Computed values

[r2SCAN+rVV10] tetragonal SnGa4Sb2Te in No. 121: bulk modulus = 51 GPa
[r2SCAN] monoclinic Nb2O5 in No. 12, +0.8% [100] uniaxial strain: lowest optical phonon at the zone centre (negative if imaginary) = 86.62 cm⁻¹, mean electronic relative permittivity = 3.959, long-wavelength refractive index (mean over directions) = 1.990 [experiment: unstrained Nb2O5 (B, C2/c): refractive index 2.64 (at 632.8 nm)]
[HSE06 + spin-orbit coupling] YNiSb in F-43m, holes: Seebeck coefficient at 600 K (doping 1e+18 per cm³) = 151 μV/K, Seebeck coefficient at 600 K (doping 1e+19 per cm³) = 287 μV/K, Seebeck coefficient at 600 K (doping 1e+20 per cm³) = 141 μV/K, Seebeck coefficient at 600 K (doping 1e+21 per cm³) = 50 μV/K
[r2SCAN's bands fitted to HSE06's (with spin-orbit coupling)] triclinic Ga2BaSiSe6 in No. 1: band gap of the bands used, in HSE06 with spin-orbit coupling = 3.07 eV
[HSE06] cubic ordered Si0.5Ge0.5 in No. 216, interstitial K (K_i) diffusion, ordered zinc-blende, 1+ charge state: migration barrier (in all three dimensions) = 1.52 eV
[r2SCAN + spin-orbit coupling] trigonal MgYLiCl6 in No. 163: valence spin splitting = 0.00 meV, valence spin splitting coefficient α = 0.00 eV Å, conduction spin splitting = 0.00 meV, conduction spin splitting coefficient α = 0.00 eV Å
[r2SCAN + spin-orbit coupling] TiP-type HfAs (remark: The undoped crystal's own electrons and holes change the coefficient by 10 μV/K or more up to 10²¹ per cm³ at 300 K, up to 10²¹ at 600 K and up to 10²¹ at 900 K, and the second set's often at heavier doping and lower temperature too. Those values, of which some even have their sign reversed, hang on the overlap, and on giving electrons and holes the same relaxation time. r2SCAN can close a real gap. HSE06 gives these bands no gap): undoped Seebeck coefficient with scattering by density of states (900 K) = -5 μV/K
[r2SCAN+U] PrCrTeO6 in P-31c: highest phonon frequency = 736 cm-1, mean phonon frequency = 386 cm-1, Debye temperature of the mean phonon frequency = 741 K, widest phonon gap = 69 cm-1, zero point energy = 71.9 meV/atom, isochoric specific heat at 298 K = 0.395 J/(g K)
[r2SCAN] hexagonal ZnPdBa in No. 187: states at the Fermi level = 0.43 per eV per atom
[r2SCAN] YAl in Cmcm: mean Bader basin volume (Y) = 18.6 Å³, mean Bader basin volume (Al) = 28.5 Å³
[r2SCAN with HSE06 band edges] trigonal InSiO3 in No. 162, V_In: zero phonon line (electron capture at charge -1) = 2.22 eV, relaxation energy (electron capture at charge -1) = 1.72 eV, mean phonon energy (electron capture at charge -1) = 52 meV, lower bound on the Huang Rhys factor (electron capture at charge -1) = 33.2, classical barrier to nonradiative capture (electron capture at charge -1) = 0.04 eV
[HSE06+D3(BJ)] monoclinic C18H10Cl2Sb2O4 in No. 14: computed band gap = 0.00 eV
[r2SCAN] tetragonal AlGaCu2Se4 in No. 121, at a temperature of 300 K: frequency below which heat is carried in 100 nm grains (50%) = 53 cm-1, frequency below which heat is carried in 100 nm grains (90%) = 108 cm-1
[r2SCAN with HSE06 band edges] trigonal Sr2BaO3 in No. 164, V_Ba (remark: further charges may be stable): zero phonon line (electron capture at charge -1) = 3.11 eV, relaxation energy (electron capture at charge -1) = 0.87 eV, mean phonon energy (electron capture at charge -1) = 36 meV, lower bound on the Huang Rhys factor (electron capture at charge -1) = 24.5, classical barrier to nonradiative capture (electron capture at charge -1) = 1.43 eV, emission peak if radiative (electron capture at charge -1) = 2.23 eV
[r2SCAN] tetragonal CoNiCa2N2 in No. 136: field gradient Vzz (N) = -2.26 ×10²¹ V/m², field gradient's asymmetry (N) = 0.20, quadrupole coupling size (N) = 1.11 MHz, highest NQR line (N) = 0.891 MHz
[r2SCAN] tetragonal GaMg in No. 123: states at the Fermi level per eV per atom of its element (Ga 4s) = 0.079, states at the Fermi level per eV per atom of its element (Ga 4p) = 0.40
[PET-OMat-S (machine-learned potential)] orthorhombic Rh5Ta in No. 65: lowest optical phonon at the zone centre (negative if imaginary) = 123.1 cm⁻¹
[r2SCAN+rVV10] orthorhombic CaRb2Cl3F in No. 71: nearest neighbours (Ca–F) = 2.18 Å, nearest neighbours (Ca–Cl) = 2.67 Å, nearest neighbours (Rb–Cl) = 3.23 Å
[r2SCAN+rVV10] PdZrTe3 in P21/m: reflectance (450 nm) = 39 %, reflectance (550 nm) = 43 %, reflectance (633 nm) = 39 %, reflectance (650 nm) = 38 %
[r2SCAN] Sr3Rh4Ge4 in Immm: absorption of a small sphere in water (400 to 700 nm) = 22 μm²/μm³, absorption of a small sphere in water (700 to 1350 nm) = 5.2 μm²/μm³
[r2SCAN] tetragonal Ir4MgLa2As3 in No. 115: volume = 18.8 Å³/atom
[r2SCAN] orthorhombic Pd3CaBa2O6 (010) surface in No. 69 (remark: may be polar): surface energy = 1.35 J/m2
[r2SCAN] cubic Cu3Zr3O in No. 227: unscreened plasma energy of free electrons = 2.36 eV, lowest plasmon = 14.97 eV, plasmonic quality −ε1/ε2 at 633 nm = 0.27, sunlight absorbed by an opaque piece = 40 %, daylight through a 10 nm film = 30 %, mean interband ε2 from 800 to 2500 nm = 48
[HSE06] orthorhombic Cu3Sr2S5 in No. 71 (remark: doubtful: it includes the strain energy of another functional's geometry): formation energy = -0.91 eV/atom
[r2SCAN] tetragonal In4YBa3 in No. 123: bulk modulus = 31 GPa
[r2SCAN] monoclinic V3Cr2S4 in No. 8: shear modulus = 46 GPa, Young's modulus = 110 GPa
[r2SCAN + spin-orbit coupling] Cu2InGaTe2Se2 in C2 (remark: The undoped crystal's own electrons and holes change the coefficient by 10 μV/K or more up to 10¹⁹ per cm³ at 600 K and up to 10¹⁹ at 900 K, and the second set's often at heavier doping and lower temperature too. Those values, of which some even have their sign reversed, hang on the gap, and on giving electrons and holes the same relaxation time. r2SCAN usually makes a gap too narrow. HSE06 gives these bands a gap of 0.84 eV): undoped conductivity over relaxation time (300 K) = 0.0052 ×10¹⁸ per Ω m s, undoped conductivity over relaxation time (600 K) = 0.19 ×10¹⁸ per Ω m s, undoped conductivity over relaxation time (900 K) = 0.78 ×10¹⁸ per Ω m s
[G0W0+BSE] triclinic C8H9NOS in No. 2, under 1.5 GPa: binding energy of the lowest direct exciton = 1.766 eV, energy of the lowest bright exciton = 4.844 eV, refractive index at 589 nm with excitons = 1.865
[r2SCAN] tetragonal SnPdRh2 in No. 123: electrons per atom (filled shells, Rh 4d) = 8.4, band centre from the Fermi level (filled shells, Rh 4d) = -2.35 eV, electrons per atom (filled shells, Pd 4d) = 9.2, band centre from the Fermi level (filled shells, Pd 4d) = -3.25 eV, electrons per atom (filled shells, Sn 5s) = 1.3, band centre from the Fermi level (filled shells, Sn 5s) = -8.11 eV
[r2SCAN] tetragonal Li4NH in No. 88: highest polar longitudinal frequency = 977 cm-1
[r2SCAN] NaBa3TaO6 in R-3c, at 300 K: frequency below which heat is carried (50%) = 45 cm-1, frequency below which heat is carried (90%) = 133 cm-1
[PET-OMAD-S (machine-learned potential)] rhombohedral Pt3ZnMgSi in No. 160: shear modulus (Hill average) = 55.27 GPa, Young's modulus (Hill average) = 149.4 GPa, elastic constant C11 = 280.1 GPa, elastic constant C12 = 118.8 GPa, elastic constant C13 = 99.28 GPa, elastic constant C33 = 313.2 GPa